Calculated properties

aluminum tantalate in #13
functional: MACE-MPA-0+D3(BJ) (machine-learned potential)
unit cell volume: 121.9 Å³
number of formula units Z: 2

ordered HfTa₁.₅Nb₀.₅C₃ in #8
functional: MACE-MPA-0 (machine-learned potential)
volume of the unit cell: 279.1 Å³
number of atoms in the cell: 24

PtZn₂In in #194
functional: r2SCAN
unit cell volume (Z = 2): 139.5 Å³

Zr₃S₂Te₄ in #156
functional: r2SCAN+rVV10
cell volume V (Z = 1): 254.2 Å³

Sr₂FeScO₅ in #26
functional: r2SCAN+U
cell volume: 260.8 Å³
number of atoms in the cell: 18

Ba₂SeO₅ in #107
functional: r2SCAN
conventional cell volume: 274.4 Å³
number of atoms in the cell: 16

Sr₄La₄BeAl₅HfReO₂₄ in #8
functional: r2SCAN
cell volume V (80 atoms): 920.0 Å³

Pb₂SnTiO₆ in #99
functional: MACE-MPA-0 (machine-learned potential)
volume of the unit cell (10 atoms): 135.7 Å³

AgTeS in #198
functional: r2SCAN
unit cell volume (Z = 4): 289.8 Å³

Bi₂ZnCrO₆ in #1
functional: r2SCAN+U
unit cell volume: 127.4 Å³
number of formula units Z: 1

TaMo₅ in #12
functional: HSE06
volume of the unit cell: 189.3 Å³
number of atoms in the cell: 12

ScGe₂SbS₅ in #156
functional: rev-vdW-DF2
volume of the unit cell (9 atoms): 192.2 Å³

MgCuZn₃ in #1
functional: r2SCAN
cell volume (Z = 6): 438.6 Å³

ruthenium in #225
functional: PET-OMat-S (machine-learned potential)
volume of the conventional unit cell: 55.30 Å³
number of atoms in the cell: 4

TaWC in P3m1
functional: PET-OMAD-S (machine-learned potential)
unit-cell volume: 38.75 Å³
number of formula units Z: 1

GdIn₁₅Te₈Se₁₆ in #8
functional: r2SCAN+rVV10
unit cell volume: 2731 Å³
number of atoms in the cell: 80

Sr₄ZnSi₃ in #25
functional: MACE-MPA-0 (machine-learned potential)
cell volume V (8 atoms): 228.7 Å³

MgZnIn₄O₈ in #216
functional: r2SCAN
conventional cell volume: 713.3 Å³
number of formula units Z: 4

CsKMgS2 in P-4m2
functional: PET-OMAD-S (machine-learned potential)
conventional cell volume: 148.2 Å³
number of formula units Z: 1
volume per atom: 29.64 Å³

SC16 gallium arsenide
functional: LDA
unit cell volume (Z = 8): 327.0 Å³

Ti₂CS MAX phase
functional: r2SCAN+rVV10
conventional cell volume (8 atoms): 99.04 Å³

Pt₂GeSi in #11
functional: PBEsol
cell volume: 124.7 Å³
number of formula units Z: 2

BaSrGe₂O₆ in #123
functional: PBE
volume of the conventional unit cell: 119.6 Å³
number of formula units Z: 1
volume per atom: 11.96 Å³

C₅H₅N₃OS in #14
functional: r2SCAN+rVV10
conventional cell volume (Z = 4): 651.0 Å³
volume per atom: 10.85 Å³

TaVMoSi6 in P2
functional: PBE
cell volume V (9 atoms): 123.9 Å³
volume per atom: 13.77 Å³

alpha-zinc phosphate
functional: r2SCAN
unit cell volume: 668.7 Å³
number of formula units Z: 4
volume per atom: 12.86 Å³

LiBH₃ in #12
functional: PBEsol
unit-cell volume (Z = 4): 140.6 Å³
volume per atom: 7.030 Å³

TaMoW₂CN₃ in #156
functional: PET-OMat-S (machine-learned potential)
conventional cell volume: 84.16 Å³
number of formula units Z: 1

Cs₂Pd₂Au in #166
functional: r2SCAN
cell volume (hexagonal axes): 631.2 Å³
number of formula units Z: 3

K3Ta2AsS11 in Cc
functional: HSEsol
volume of the conventional unit cell (68 atoms): 1673 Å³

V₄C₂N in #15
functional: r2SCAN
unit cell volume (28 atoms): 276.1 Å³

Ti₄Mn₃Fe in #123
functional: PBEsol
unit cell volume: 100.7 Å³
number of formula units Z: 1
volume per atom: 12.59 Å³